| compound | space group | system | functional | remark | result |
|---|---|---|---|---|---|
| Fe3Al3Si | R-3m | - | PBEsol | - | elastic stiffness coefficient c33 321.2 GPa; elastic stiffness coefficient c44 106.0 GPa; Poisson's ratio (Voigt–Reuss–Hill average) 0.240; longitudinal wave speed cL in a polycrystal 7.866 km/s; transverse acoustic velocity vT in polycrystalline form 4.600 km/s; Debye temperature from elastic constants 656.4 K |
| KAlF4(001) [P4/mbm] covered by Cr2AlC(0001) [P6_3/mmc] | - | - | r2SCAN+rVV10 | this method failed a lab check: work of separation | work of separation 0.13 J m-2 |
| CaScSe2 | P4/nmm | - | HSE06 | - | calculated VBM–CBM gap 0.00 eV |
| Ba2NiGe | R3m | - | r2SCAN+rVV10 | - | number of electrons in occupied 5p states per Ba atom 6.0; DOS-weighted average of E − EF over occupied Ba 5p states -13.96 eV; number of electrons in occupied 3d states per Ni atom 9.0; DOS-weighted average of E − EF over occupied Ni 3d states -1.47 eV; number of electrons in occupied 4s states per Ge atom 1.7; DOS-weighted average of E − EF over occupied Ge 4s states -8.15 eV |
| Ni5ZnGa2 | Cmmm | - | r2SCAN | - | elastic stiffness constant C44 108 GPa; elastic stiffness constant C55 122 GPa; elastic stiffness constant C66 124 GPa |
| CdZnSe2 | P-4m2 | - | r2SCAN + SOC | - | undoped Seebeck coefficient at 900 K -514 uV/K |
| Pb2Br3Cl | P3m1 | - | r2SCAN+rVV10 | - | occupied Cl 3p band center relative to the valence band maximum -2.09 eV |
| Sr3MnN3 | Cmcm | - | r2SCAN | - | conduction-band effective mass along a 0.68 mₑ; effective mass of electrons along the crystallographic b axis 1.1 mₑ; electron effective mass me* along the c direction 1.8 mₑ |
| LiCdBO3 | P-1 | electron transport | r2SCAN + SOC | - | S (600 K, doping 1e+18 cm⁻³) -490 uV/K; S (600 K, doping 1e+19 cm⁻³) -295 uV/K; S (600 K, doping 1e+20 cm⁻³) -122 uV/K |
| 1L-GaS/1L-WTe2 | - | - | r2SCAN+rVV10 with HSE06 band edges | this method failed a lab check: barrier for holes | Ev(WTe2) - Ev(GaS) 2.10 eV |
| Bi3AsS6(110) | Cmc2_1 | outermost layer S, subsurface Bi | r2SCAN+rVV10 | - | specific surface energy 0.37 J m-2 |
| Mg2Co2Si | P4/mbm | - | r2SCAN | - | E_f -0.11 eV per atom |